{"formula": "V2Mn4Ga3C3", "sg": "C2/c", "xc": "r2SCAN meta-GGA", "energy above hull [meV/atom]": 53, "cohesive energy [eV/atom]": 4.75, "states at Fermi level [per eV per atom]": 0.46, "unenhanced Sommerfeld coefficient [mJ/(mol K²)]": 13.2, "density [g/cm³]": 6.74}
{"formula": "IrCo3Te8", "sg": "C2/m, monoclinic", "xc": "r²SCAN+rVV10", "energy above hull [meV/atom]": 34, "cohesive energy [eV/atom]": 3.74, "states at Fermi level [per eV per atom]": 0.46, "unenhanced Sommerfeld coefficient [mJ/(mol K²)]": 13.0, "density [g/cm³]": 8.36, "formation energy with spin-orbit coupling [eV/atom]": -0.196}
{"formula": "SrCePd2Sb2", "sg": "P-3m1", "xc": "r²SCAN+rVV10", "energy above hull [meV/atom]": 0.0, "cohesive energy [eV/atom]": 4.56, "states at Fermi level [per eV per atom]": 0.60, "unenhanced Sommerfeld coefficient [mJ/(mol K²)]": 8.46, "density [g/cm³]": 7.42, "formation energy with spin-orbit coupling [eV/atom]": -1.091}
{"formula": "BiGaZn", "sg": "F-43m, cubic", "xc": "r2SCAN meta-GGA", "energy above hull [meV/atom]": 153, "cohesive energy [eV/atom]": 2.06, "states at Fermi level [per eV per atom]": 0.05, "unenhanced Sommerfeld coefficient [mJ/(mol K²)]": 0.36, "density [g/cm³]": 7.89, "formation energy with spin-orbit coupling [eV/atom]": 0.159}
{"formula": "SnMo6Se8", "sg": "R-3", "xc": "r2SCAN meta-GGA", "energy above hull [meV/atom]": 28, "cohesive energy [eV/atom]": 4.39, "states at Fermi level [per eV per atom]": 0.45, "unenhanced Sommerfeld coefficient [mJ/(mol K²)]": 15.9, "density [g/cm³]": 6.89, "formation energy with spin-orbit coupling [eV/atom]": -0.568}
{"formula": "Zr2Fe2Co15", "sg": "R-3m", "xc": "r2SCAN meta-GGA", "energy above hull [meV/atom]": 55, "cohesive energy [eV/atom]": 4.91, "states at Fermi level [per eV per atom]": 0.76, "unenhanced Sommerfeld coefficient [mJ/(mol K²)]": 34.0, "density [g/cm³]": 8.48}
{"formula": "CuRhCoV", "sg": "F-43m, cubic", "xc": "r2SCAN meta-GGA", "energy above hull [meV/atom]": 92, "cohesive energy [eV/atom]": 4.81, "states at Fermi level [per eV per atom]": 0.45, "unenhanced Sommerfeld coefficient [mJ/(mol K²)]": 4.20, "density [g/cm³]": 9.37}
{"formula": "EuAs2O6", "sg": "P-31m, trigonal", "xc": "r2SCAN meta-GGA", "energy above hull [meV/atom]": 48, "cohesive energy [eV/atom]": 4.67, "states at Fermi level [per eV per atom]": 0.25, "unenhanced Sommerfeld coefficient [mJ/(mol K²)]": 5.31, "density [g/cm³]": 5.91}
{"formula": "Ag5Ga3", "sg": "P-4m2", "xc": "r2SCAN meta-GGA", "energy above hull [meV/atom]": 51, "cohesive energy [eV/atom]": 2.82, "states at Fermi level [per eV per atom]": 0.29, "unenhanced Sommerfeld coefficient [mJ/(mol K²)]": 5.44, "density [g/cm³]": 9.18}
{"formula": "AlPd3Y2Si4", "sg": "P-4m2, tetragonal", "xc": "r2SCAN meta-GGA", "energy above hull [meV/atom]": 44, "cohesive energy [eV/atom]": 5.14, "states at Fermi level [per eV per atom]": 0.26, "unenhanced Sommerfeld coefficient [mJ/(mol K²)]": 6.2, "density [g/cm³]": 6.17}
{"formula": "Zn2Y3", "sg": "P4/mbm, tetragonal", "xc": "r2SCAN meta-GGA", "energy above hull [meV/atom]": 49, "cohesive energy [eV/atom]": 3.33, "states at Fermi level [per eV per atom]": 0.51, "unenhanced Sommerfeld coefficient [mJ/(mol K²)]": 6.00, "density [g/cm³]": 5.22}
{"formula": "AgPd6Hf", "sg": "P4/mmm, tetragonal", "xc": "r2SCAN meta-GGA", "energy above hull [meV/atom]": 20, "cohesive energy [eV/atom]": 4.71, "states at Fermi level [per eV per atom]": 0.79, "unenhanced Sommerfeld coefficient [mJ/(mol K²)]": 14.88, "density [g/cm³]": 12.24, "formation energy with spin-orbit coupling [eV/atom]": -0.478}